Calculated properties

Sr2RbIO6 [P21/c, monoclinic] | DFT (r2SCAN) | formation energy per atom -1.90 eV per atom
AlAg2Ba6 [Immm, orthorhombic] | DFT (r2SCAN) | formation energy per atom -0.15 eV per atom
Sn6Au5 [C2/m, monoclinic] | DFT (r2SCAN) | formation energy per atom -0.05 eV per atom
Ga4InHgSe8 [P-42m, tetragonal] | BEEF-vdW | formation energy per atom -0.48 eV per atom